First-principles data

Within CHGNet 0.3.0 (machine-learned potential), InAlN2 in P3m1 (-1.2% biaxial strain in the (10-10) plane) is found to have a strain energy of 3.184 meV/atom and an average in-plane normal stress (+ tensile, − compressive) of -3.017 GPa.

Within DFT (PBEsol), Sc2GaAl3N6 in Cm (+2% uniaxial strain along [001]) is found to have a strain energy of 2.922 meV/atom and a uniaxial stress (tension positive) of 4.078 GPa.

Within r2SCAN meta-GGA, white tin (Sn) (+2.4% equibiaxial strain in (001)) (remark: doubtful) is found to have a strain energy of 6.985 meV/atom.

wurtzite ZnS ((11$\bar{2}$0) biaxial strain, ε$_{∥}$ = -3%, ε$_{⊥}$ = 0) was studied in PET-OMat-S+D3(BJ) (machine-learned potential), where its strain energy equals 20.76 meV/atom and its average in-plane normal stress (+ tensile, − compressive) equals -6.049 GPa.

rock-salt SrO in Fm-3m (-3% biaxial strain in the (001) plane, other dimensions held) was studied in rigid-ion Morse (force field), where its strain energy equals 21.86 meV/atom and its average in-plane normal stress (+ tensile, − compressive) equals -7.546 GPa.

Within LAK, SnSi$_{3}$ in No. 156 (+2% equibiaxial strain in (0001)) is found to have a strain energy of 10.60 meV/atom and an average in-plane normal stress (+ tensile, − compressive) of 3.421 GPa.

rock-salt TaC (+0.8% equibiaxial strain in (001)) was studied in MACE-MPA-0 (machine-learned potential), where its strain energy equals 3.603 meV/atom and its average in-plane normal stress (+ tensile, − compressive) equals 6.349 GPa.

Within DFT-LDA, TiSiC$_{2}$ in No. 115 (-0.8% equibiaxial strain in (110)) is found to have a strain energy of 0.896 meV/atom and an average in-plane normal stress (+ tensile, − compressive) of -1.598 GPa.

Within DFT (PBE), tetragonal PbTiO3 in P4mm (-2% biaxial strain in the (001) plane) (remark: doubtful: it relaxed to a cell whose proportions differ from the given one's by over 8%) is found to have a strain energy of 5.915 meV/atom and an average in-plane normal stress (+ tensile, − compressive) of -3.440 GPa.

antifluorite Na$_{2}$Se (-0.5% equibiaxial strain in (111)) was studied in r2SCAN meta-GGA, where its strain energy equals -0.085 meV/atom and its average in-plane normal stress (+ tensile, − compressive) equals -0.092 GPa.

Within Tersoff (force field), cubic GaAs (uniaxially strained by +1.2% along [110]) is found to have a strain energy of 0.972 meV/atom and a uniaxial stress (tension positive) of 1.143 GPa.

epsilon-TiH2 in I4/mmm (+1.12% shear strain between [001] and [110]) was studied in PET-OMAD-S (machine-learned potential), where its strain energy equals 0.099 meV/atom and its shear stress equals 0.275 GPa.

Within PET-MAD-S 1.6+D3(BJ) (machine-learned potential), Sb2Te3 in R-3m (+1% biaxial strain in the (0001) plane) is found to have a strain energy of 1.170 meV/atom and an average in-plane normal stress (+ tensile, − compressive) of 0.560 GPa.

wurtzite InN in P63mc (+3.6% biaxial strain in the (0001) plane, other dimensions held) was studied in DFT (PBE), where its strain energy equals 33.87 meV/atom and its average in-plane normal stress (+ tensile, − compressive) equals 8.877 GPa.

Within DFT-LDA, zinc-blende SiC (-1.2% equibiaxial strain in (001)) is found to have a strain energy of 4.157 meV/atom and an average in-plane normal stress (+ tensile, − compressive) of -5.579 GPa.

Within r2SCAN meta-GGA, Ni$_{2}$Ga$_{3}$ in No. 164 (+2% equibiaxial strain in (0001)) (remark: doubtful) is found to have a strain energy of 9.420 meV/atom.

Sb$_{4}$Se$_{3}$SI$_{4}$ in No. 6 (uniaxially strained by -2% along [100]) was studied in PET-OMAD-S+D3(BJ) (machine-learned potential), where its strain energy equals 1.330 meV/atom and its uniaxial stress (tension positive) equals -0.773 GPa.

ScAlN$_{2}$ in No. 156 (+1.2% equibiaxial strain in (0001)) was studied in DFT (PBEsol), where its strain energy equals 1.884 meV/atom and its average in-plane normal stress (+ tensile, − compressive) equals 2.007 GPa.

InAlP$_{2}$ in No. 156 (-4.5% equibiaxial strain in (0001)) was studied in MACE-MPA-0 (machine-learned potential), where its strain energy equals 54.49 meV/atom and its average in-plane normal stress (+ tensile, − compressive) equals -8.553 GPa.

Within r2SCAN meta-GGA, NaNCO in R3m (-1% biaxial strain in the (11-20) plane) is found to have a strain energy of 0.859 meV/atom and an average in-plane normal stress (+ tensile, − compressive) of -0.768 GPa.

Within PBEsol+D3(BJ), cubic InP in No. 216 (+1.5% equibiaxial strain in (111)) is found to have a strain energy of 4.855 meV/atom and an average in-plane normal stress (+ tensile, − compressive) of 2.121 GPa.

rhombohedral perovskite CsGeCl$_{3}$ ((0001) biaxial strain, ε$_{∥}$ = +1.5%, ε$_{⊥}$ = 0) was studied in WC, where its strain energy equals 0.246 meV/atom and its average in-plane normal stress (+ tensile, − compressive) equals 0.424 GPa.

Within PET-OMAD-S (machine-learned potential), CsCl-type MgPd (+1% equibiaxial strain in (001)) is found to have a strain energy of -0.135 meV/atom and an average in-plane normal stress (+ tensile, − compressive) of -0.043 GPa.

Within DFT (PBE), WMoO$_{6}$ in No. 38 (+2.4% shear deformation between [100] and [010]) is found to have a strain energy of 1.536 meV/atom and a shear stress of 1.398 GPa.

SrAlSiH in No. 156 (-0.75% equibiaxial strain in (0001)) was studied in r2SCAN meta-GGA, where its strain energy equals 1.251 meV/atom and its average in-plane normal stress (+ tensile, − compressive) equals -1.362 GPa.

rock-salt LaAs in Fm-3m (-1.5% biaxial strain in the (110) plane, other dimensions held) was studied in PBE+D4, where its strain energy equals 7.146 meV/atom and its average in-plane normal stress (+ tensile, − compressive) equals -2.701 GPa.

D022 TiAl$_{3}$ (under uniaxial strain of +1.6% in the [001] direction, other dimensions fixed) was studied in EAM (force field) (remark: doubtful: it relaxed to a cell whose proportions differ from the given one's by over 8%), where its strain energy equals 1.804 meV/atom and its uniaxial stress (tension positive) equals 2.134 GPa.

GeSi$_{3}$ in No. 156 (-2% equibiaxial strain in (0001)) was studied in GFN1-xTB (tight binding), where its strain energy equals 10.52 meV/atom and its average in-plane normal stress (+ tensile, − compressive) equals -3.830 GPa.

zinc-blende GaSb (uniaxially strained by +1.5% along [111]) was studied in PET-MAD-S 1.6 (machine-learned potential), where its strain energy equals 1.767 meV/atom and its uniaxial stress (tension positive) equals 1.313 GPa.

Al$_{4}$PAs$_{3}$ in No. 8 (-2.25% equibiaxial strain in (001)) was studied in GFN1-xTB (tight binding), where its strain energy equals 7.780 meV/atom and its average in-plane normal stress (+ tensile, − compressive) equals -2.646 GPa.

AlB$_{2}$N$_{2}$P in No. 156 (-1.5% equibiaxial strain in (0001)) was studied in r2SCAN meta-GGA, where its strain energy equals 6.961 meV/atom and its average in-plane normal stress (+ tensile, − compressive) equals -7.522 GPa.

Within PET-OMAD-S (machine-learned potential), wurtzite SiGe in P63mc (-1.2% uniaxial strain along [11-20]) is found to have a strain energy of 1.297 meV/atom and a uniaxial stress (tension positive) of -1.605 GPa.